Simulation summary

1. SrMg3O4 (strontium magnesium oxide) in Pm-3m: OFR2 unit cell volume (8 atoms) 94.50 Å³
2. PbAs2O6 in P-31m: DFT (LDA) unit cell volume (Z = 1) 111.8 Å³, volume per atom 12.42 Å³
3. Co2Ge3 (cobalt germanide) in C2/c: PET-OMat-S (machine-learned potential) unit cell volume 301.4 Å³, number of atoms in the cell 20
4. MgSn2F6 (magnesium tin fluoride) in Pmn2_1: r2SCAN+rVV10 unit cell volume (Z = 2) 265.1 Å³
5. (OF2)(PF5) in P-1: r2SCAN+rVV10 unit cell volume (Z = 4) 467.3 Å³, volume per atom 12.98 Å³
6. L12 Ag3Mg: r2SCAN+D3(BJ) unit cell volume 68.15 Å³, number of atoms in the cell 4
7. Li4AgAu3S4 (lithium silver gold sulfide) in C2/m: DFT (r2SCAN) unit cell volume (Z = 2) 459.4 Å³
8. intermetallic Cu4Al3 in R-3m: EAM (force field) unit cell volume (hexagonal axes) 295.7 Å³, number of atoms in the cell 21, volume per atom 14.08 Å³
9. wurtzite aluminium arsenide: GFN1-xTB (tight binding) unit cell volume 86.75 Å³, number of formula units Z 2
10. Zn2MnSnO6 (zinc manganese tin oxide) in P-31c: r2SCAN+U+rVV10 unit cell volume 216.4 Å³, number of atoms in the cell 20, volume per atom 10.82 Å³
11. high-temperature cubic Ni3Sn: r2SCAN-L unit cell volume 205.5 Å³, number of formula units Z 4
12. BaPb2(CO3)2F2 in R-3m: r2SCAN+rVV10 unit cell volume (hexagonal axes, 39 atoms) 532.0 Å³
13. NbFeSb in F-43m: BLYP unit cell volume 221.4 Å³, number of atoms in the cell 12
14. Ba3Au3Zn2 in Cmcm: DFT (r2SCAN) unit cell volume 914.6 Å³, number of atoms in the cell 32
15. La3ZnN in P4/mmm: DFT (LDA) unit cell volume (5 atoms) 116.6 Å³
16. KC2N2I in C2/m: DFT-PBEsol unit cell volume 299.2 Å³, number of atoms in the cell 12
17. LuInN2 in P3m1: PET-OMAD-S (machine-learned potential) unit cell volume (Z = 1) 63.10 Å³
18. Ca5Pb4Al in P4/mmm: DFT (LDA) unit cell volume 267.1 Å³, number of formula units Z 1
19. lanthanum(III) iodide in R-3: r2SCAN+rVV10 unit cell volume (hexagonal axes, 24 atoms) 1143 Å³, volume per atom 47.64 Å³
20. Al4SnS4 in Pa-3: DFT (r2SCAN) unit cell volume 1637 Å³, number of formula units Z 8, volume per atom 22.74 Å³
21. LiC in Immm: DFT-PBEsol unit cell volume (8 atoms) 91.06 Å³
22. AuAsO4 in I-4: vdW-DF unit cell volume (12 atoms) 174.5 Å³
23. Ni2Zn2Ga in I4/mmm: DFT (r2SCAN) unit cell volume (Z = 2) 121.3 Å³, volume per atom 12.13 Å³
24. CdZnTe2 in Pmm2: DFT (LDA) unit cell volume (12 atoms) 364.0 Å³, volume per atom 30.34 Å³
25. CsRbOs2O8 (cesium rubidium osmium oxide) in C2/m: r2SCAN+rVV10 unit cell volume (24 atoms) 590.2 Å³
26. intermetallic VFe2Cu in I-4m2: DFT (r2SCAN) (remark: doubtful) unit cell volume (8 atoms) 96.86 Å³, volume per atom 12.11 Å³
27. lutetium orthotantalate in P-4m2: DFT (LDA) unit cell volume 63.39 Å³, number of formula units Z 1, volume per atom 10.57 Å³
28. MgAl2HfO6 in P4/mmm: DFT (r2SCAN) unit cell volume (Z = 1) 93.95 Å³, volume per atom 9.395 Å³
29. CoSnF7 (cobalt tin fluoride) in Imma: r2SCAN+U+rVV10 unit cell volume 520.2 Å³, number of atoms in the cell 36
30. C6H4N2O7U in C2: r2SCAN+rVV10 unit cell volume (Z = 4) 1006 Å³
31. TlAgHgBr4 (thallium silver mercury bromide) in P2_1/m: r2SCAN+rVV10 unit cell volume 412.0 Å³, number of atoms in the cell 14
32. intermetallic YCuZn in Pnma: DFT (r2SCAN) unit cell volume (Z = 4) 222.5 Å³